First-principles data

| Crystal | Symmetry | lab value | Functional | Result |
|---|---|---|---|---|
| Cs13Fe2O5 | P321 | - | DFT-r2SCAN | maximum local magnetic moment 3.47 μB; μ_0M_s 0.00 T; magnitude of the spin polarisation P at the Fermi energy 0.0 %; energy of the lowest non-ferromagnetic order relative to the ferromagnetic state -312 meV per magnetic atom |
| orthorhombic BiFeO₃ | Pmc2₁, No. 26 | BiFeO3 (perovskite): saturation moment per atom 0.01 μB (in a saturating field, 5 K, weak ferromagnetism of canted antiferromagnet, epitaxial film, SQUID magnetometry) | r2SCAN+U | magnetic moment per atom 0.00 μB per atom |
| trigonal CsRb₂AuF₄ | P-3m1, No. 164 | - | G₀W₀@r2SCAN (with r2SCAN's spin-orbit coupling added) | calculated direct bandgap Eg,dir (G0W0 with SOC) 6.93 eV; calculated offset of the smallest direct gap above the band gap in G0W0 with SOC 0.54 eV |
| orthorhombic KCdSb | Pnma, No. 62 | - | r2SCAN+rVV10 | magnetic moment per atom 0.00 μB per atom |
| tetragonal CsTaO₃ | P4/nmm, No. 129 | - | DFT-r2SCAN | V/N 18.8 Å^3/atom |
| CaCu2SiS4 | Pc | - | DFT-r2SCAN | magnetic moment per atom 0.00 μB per atom |
| tetragonal PuCrH₈ | P4/nnc, No. 126 | - | DFT-r2SCAN | maximum local magnetic moment 4.46 μB; μ_0M_s 0.00 T; energy of the lowest non-ferromagnetic order relative to the ferromagnetic state -20 meV per magnetic atom |
| tetragonal Hf₂Ta₅Pd | P4/mmm, No. 123 | - | linear response in PBEsol | electron-phonon coupling constant 0.74 |
| cubic Li₂IrSi | F-43m, No. 216 | - | DFT-r2SCAN | magnetic moment per atom 0.00 μB per atom |
| orthorhombic Cs₂LiCl₃ | Cmcm, No. 63 | - | DFT-PBE | cell length a 4.289 Å; lattice constant b 23.41 Å; c 7.878 Å; calculated density 3.183 g cm⁻³; average nearest-neighbor distance ⟨dNN⟩ 2.786 Å; shortest nearest-neighbor distance 2.397 Å |
| trigonal GeI | P-3m1, No. 164 | - | r2SCAN+rVV10 | V/N 33.6 Å^3/atom |
| orthorhombic La₃O₃(BO₃) | Cmc2₁, No. 36 | - | DFT-r2SCAN | heat of formation -3.42 eV per atom |
| rhombohedral CsCrTe₂ | R-3m, No. 166 | - | DFT-HSE06 | calculated direct gap Eg^dir 1.50 eV |
| hexagonal Os₃Ir₂Cu₃ | P-6m2, No. 187 | - | DFT-r2SCAN | heat of formation 0.04 eV per atom |
| CeMgN2 | R-3m | - | DFT-r2SCAN | calculated density 5.86 g cm⁻³; decomposition energy ΔEd (compound minus competing phases) 41 meV/atom; atomisation energy per atom 5.08 eV per atom |
| monoclinic AcSn₂Br₇ | P2₁/m, No. 11 | - | r2SCAN+rVV10 | magnetic moment per atom 0.00 μB per atom |